Simulation summary

[DFT (r2SCAN)] Al2W (space group Cmcm): unit-cell parameter a = 3.708 angstrom, b = 13.19 angstrom, lattice constant c = 3.679 angstrom, ρ = 8.776 g/cm³, mean nearest-neighbour (NN) spacing = 2.618 angstrom
[PET-MAD-S 1.6 (machine-learned potential)] ordered Fr2PdSb0.25As0.75 (space group Imm2): isotropic aggregate V_S = 0.936 km s⁻¹, Debye temperature derived from elastic moduli = 93.91 K
[r²SCAN+rVV10] ordered AuSe0.5S0.5 (space group Cm): Au RMS displacement per axis at 298 K = 0.123 angstrom, Se RMS displacement per axis at 298 K = 0.117 angstrom, S RMS displacement per axis at 298 K = 0.118 angstrom
[r²SCAN+rVV10] AlLa2SrN (space group P4/mmm): bulk modulus = 62 GPa
[DFT (r2SCAN)] Bi2TeO6 (space group P21/c): stiffness coefficient c11 = 122 GPa, stiffness coefficient c12 = 11.8 GPa, stiffness coefficient c13 = 10.1 GPa, stiffness coefficient c22 = 39.0 GPa, stiffness coefficient c23 = 26.2 GPa, stiffness coefficient c33 = 43.4 GPa
[DFT (r2SCAN)] Sr3LaC2N4F5 (space group Cm): F_vib(50 K) = 71 meV per atom, F_vib(100 K) = 68 meV per atom, F_vib(200 K) = 56 meV per atom, F_vib(298 K) = 35 meV per atom, F_vib(600 K) = -65 meV per atom, F_vib(1000 K) = -253 meV per atom
[DFT (r2SCAN)] ZrAu5Zn4 (space group P4/mmm): electronic DOS at the Fermi energy = 0.30 per eV per atom
[DFT (r2SCAN)] C36 Laves phase Zn2Hf: electronic DOS at the Fermi energy = 0.40 per eV per atom
[r²SCAN shifted to the HSE06 gap] MgGeSiO5 (space group C2/c): refractive index n (λ → ∞) = 1.69, electronic dielectric constant = 2.85, real part of the complex refractive index at 589 nm = 1.70, zero-frequency electronic birefringence Δn(0) = 0.018, refractive-index anisotropy at 589 nm = 0.017, Abbe number (ν_d) = 70
[DFT-PBEsol] Ni3PdB2 (space group Fmm2), under uniaxial strain of -1% in the [100] direction: N(E) within ~0.2 eV of E_F = 0.587 states/eV per atom, energy difference ΔE with respect to the unstrained lattice = 0.815 meV per atom, longitudinal stress in uniaxial tension (+) or compression (−) = -2.538 GPa
[vdW-DF3-opt1] ZnCuPdSr (space group R3m): N(E) within ~0.2 eV of E_F = 0.409 states/eV per atom, average band velocity magnitude at E_F = 6.584 10⁵ m/s
[r²SCAN+rVV10] PaYS4 (space group C2/m), at a temperature of 300 K: lattice thermal conductivity along the a axis = 3.8 W/(m·K), lattice thermal conductivity along the b axis = 13 W/(m·K), c-axis lattice thermal conductivity = 9.6 W/(m·K)